Computed values

Q: What does DFT-r2SCAN give for Cu1 Ni1 S2 (P-4m2, no. 115)?
A: The magnetic moment is 0.00 μB per formula unit.

Q: What does r2SCAN+U give for K3 O8 V3 (P-3m1, no. 164)?
A: The magnetic moment is 0.00 μB per formula unit.

Q: What does DFT-PBEsol give for FeCo2Pt5 (Cmmm) (remark: another spin order may be lower)?
A: The net magnetic moment is 8.26 μB per formula unit.

Task: estimate the DFT-r2SCAN result for Ba2 O6 Sr1 W1 (P21/c, no. 14).
Answer: net magnetic moment 0.00 μB per formula unit